{"formula": "tetragonal Ba3Ag2In", "sg": "P4/mmm", "xc": "r²SCAN", "atomic volume [Å³ per atom]": 35.5}
{"formula": "tetragonal Zr2PtGa2", "sg": "P4/mbm", "xc": "r²SCAN", "bulk modulus B [GPa]": 151}
{"formula": "rhombohedral Fr3Cu3Sb2", "sg": "R-3m", "xc": "r2SCAN+rVV10", "per-atom electron population of the occupied Cu(3d) states": 9.9, "occupied Cu 3d band centre relative to the VBM [eV]": -1.72, "per-atom electron population of the occupied Sb(5s) states": 1.7, "occupied Sb 5s band centre relative to the VBM [eV]": -8.59, "per-atom electron population of the occupied Sb(5p) states": 4.4, "occupied Sb 5p band centre relative to the VBM [eV]": -1.57}
{"formula": "trigonal ZnPtSbO6", "sg": "P-31c", "xc": "r²SCAN", "vibrational free energy at 50 K [meV/atom]": 69, "vibrational free energy at 100 K [meV/atom]": 67, "vibrational free energy at 200 K [meV/atom]": 58, "vibrational free energy at 298 K [meV/atom]": 42, "vibrational free energy at 600 K [meV/atom]": -42, "vibrational free energy at 1000 K [meV/atom]": -209}
{"formula": "tetragonal La5SbS4", "sg": "I4/mmm", "xc": "r2SCAN+rVV10", "reflectance at 450 nm [%]": 23, "reflectance at 550 nm [%]": 21, "reflectance at 633 nm [%]": 20, "reflectance at 650 nm [%]": 23}
{"formula": "Y4Mo4O11", "sg": "Pbam", "xc": "r2SCAN+U", "E_f [eV/atom]": -2.84}
{"formula": "triclinic KHg", "sg": "P-1", "xc": "r²SCAN", "bare conduction-electron plasma energy E_p [eV]": 2.57, "smallest eigenvalue of the unscreened plasma frequency tensor [eV]": 2.03, "position of the lowest plasmon resonance [eV]": 2.46, "transparency bandwidth above the plasmon resonance [eV]": 0.25, "localized surface plasmon resonance quality factor −ε_1/ε_2 at 633 nm": 1.5, "total solar absorptance of an opaque surface [%]": 45}
{"formula": "tetragonal Sc2RuPt", "sg": "P4/mmm", "xc": "r²SCAN", "N(E_F) with SOC [per eV per atom]": 0.25, "cohesive energy with SOC [eV/atom]": 5.84}
{"formula": "monoclinic Sc6SnSb5", "sg": "C2/m", "xc": "r2SCAN+rVV10", "N(E_F) with SOC [per eV per atom]": 0.22}
{"formula": "tetragonal Zr4FeCu3", "sg": "P4/mmm", "xc": "r²SCAN", "calculated bandgap [eV]": 0.00}
{"formula": "SrPtCuGa5", "sg": "Imm2", "xc": "r²SCAN", "atomic volume [Å³ per atom]": 18.3}
{"formula": "monoclinic K3AsF6", "sg": "P2_1/c", "xc": "r²SCAN", "atomic volume [Å³ per atom]": 17.5}
{"formula": "MgTiIrAl", "sg": "F-43m", "case": "Mg vacancy, in the growth that favours it most", "xc": "r2SCAN with HSE06 band edges", "remark": "further charges may be stable", "energy of formation for net charge -2 with the electron chemical potential at the VBM [eV]": 1.08}
{"formula": "orthorhombic Sr4NF5", "sg": "Immm", "xc": "r²SCAN", "r.m.s. amplitude of vibration of strontium parallel to the a axis at 298 K [Å]": 0.084, "rms displacement of Sr along the b axis at 298 K [Å]": 0.087, "u_rms,∥c(Sr, 298 K) [Å]": 0.094, "r.m.s. amplitude of vibration of nitrogen parallel to the a axis at 298 K [Å]": 0.083, "rms displacement of N along the b axis at 298 K [Å]": 0.088, "u_rms,∥c(N, 298 K) [Å]": 0.106}
{"formula": "tetragonal Rb2PtH4", "sg": "P4_2/mnm", "xc": "r2SCAN shifted to the HSE06 gap + spin-orbit coupling", "ordinary-ray index of refraction at a wavelength of 589 nm": 1.79, "index of refraction along c at a wavelength of 589 nm": 1.78}
{"formula": "monoclinic MoPt2Se6", "sg": "C2/m", "xc": "HSE06", "maximum atom-resolved spin moment [Bohr magnetons]": 1.904}